{"compound": "La3FeAu", "space_group": "C2/m", "method": "r2SCAN", "electron occupation of the 5d subshell per gold atom": 9.5, "occupied Au 5d band center relative to the Fermi level [eV]": -4.94}
{"compound": "SrGa₂Sn₂", "space_group": "I4/mmm", "method": "r2SCAN", "electron occupation of the 4s subshell per gallium atom": 1.2, "occupied Ga 4s band center relative to the Fermi level [eV]": -6.79, "electron occupation of the 4p subshell per gallium atom": 2.3, "occupied Ga 4p band center relative to the Fermi level [eV]": -3.63, "electron occupation of the 5s subshell per tin atom": 1.5, "occupied Sn 5s band center relative to the Fermi level [eV]": -7.10}
{"compound": "Tl₂CdUBr₈", "space_group": "P2/m", "method": "r²SCAN+U", "electron occupation of the 5f subshell per uranium atom": 2.8, "centroid of the occupied U 5f PDOS (E_VBM = 0) [eV]": -0.78, "electron occupation of the 4p subshell per bromine atom": 5.4, "centroid of the occupied Br 4p PDOS (E_VBM = 0) [eV]": -1.76}
{"compound": "Ti₂MoZn", "space_group": "Fm3̄m", "method": "r2SCAN", "electron occupation of the 3d subshell per titanium atom": 2.9, "occupied Ti 3d band center relative to the Fermi level [eV]": -1.54, "electron occupation of the 4d subshell per molybdenum atom": 5.7, "occupied Mo 4d band center relative to the Fermi level [eV]": -1.65, "electron occupation of the 3d subshell per zinc atom": 9.9, "occupied Zn 3d band center relative to the Fermi level [eV]": -7.15}